Calculated properties

We ran r2SCAN+SOC on a neutral H interstitial in Ru5Si3 (space group P63/mcm) (32-atom cell, Ru-rich) and found that its formation enthalpy is 0.04 eV.
When the La6MoO12 (21-34) surface (space group R-3, rhombohedral) (2 O termination above La6MoO8) is calculated with DFT (r2SCAN), the surface energy γ is 0.89 J m-2.
When Fe4Ge4Sc3 (space group Immm, orthorhombic) is calculated with DFT (r2SCAN), the site magnetic moment (max.) is 2.55 μB, the magnetic polarization J is 0.00 T, the magnitude of the spin polarisation P at the Fermi energy is 0.00 % and the magnetic energy difference ΔE = E_other − E_FM (lowest-energy other order) is -50 meV per magnetic atom.
We ran DFT-PBEsol on the AsB4P3 (11-20) surface (space group P3m1, trigonal) (6.5-Å-thick slab) and found that its surface energy γ is 1.67 J m-2.
We ran hybrid DFT (HSE06) on the BaCuS3Y (130) surface (space group Cmcm, orthorhombic) (Cu termination above Ba, from the bulk band edges) and found that its surface electron affinity (EA) is 2.47 eV.
We ran hybrid DFT (HSE06) on the (Sr_Hf + Ta_Hf) complex in HfZrO4 (HZO) (space group Pc, monoclinic) (ordered arrangement of the alloy atoms) (remark: some electrons of Sr_Hf–Ta_Hf(-5) may be the host's own; Sr_Hf–Ta_Hf(-5) may not be converged) and found that its metastable transition level (5-/4-) above E_v is 5.35 eV and its metastable transition level (5-/4-) below E_c is 0.23 eV.
When Al2CuGaHf3Rh2 (space group Amm2, orthorhombic) is calculated with DFT (r2SCAN), the average imaginary part of the interband relative permittivity (800–2500 nm) is 30.
When an Al_Zr center in O9Pb3Ti2Zr (space group Pmm2, orthorhombic) (at the allowed chemical potentials that minimize its formation energy) is calculated with r2SCAN with HSE06 band edges (remark: further charges may be stable), the defect formation energy of the +1 charge state for E_F at the valence band edge is 1.73 eV, the defect formation energy of the 0 charge state for E_F at the valence band edge is 1.13 eV and the defect formation energy of the -1 charge state for E_F at the valence band edge is 1.59 eV.
When As4Bi3SbSe4 (space group Cm, monoclinic) is calculated with DFT (LDA), the computed energy gap is 0.00 eV.
We ran DFT (r2SCAN) on the (10-10) surface of Na3Ba3AsSb2 (space group P-62m) (7.2 Å film) and found that its surface energy γ is 0.64 J m-2.
We ran r2SCAN+rVV10 on FSe (space group P1, triclinic) and found that its maximum phonon frequency is 696 cm-1 and its highest LO phonon frequency at Γ is 696 cm-1.
We ran hybrid DFT (HSE06) on interstitial Ti in Ba2TiO4 (space group P21/c) and found that its full width at half maximum of the emission band at 300 K for electron capture at charge +4 is 0.70 eV.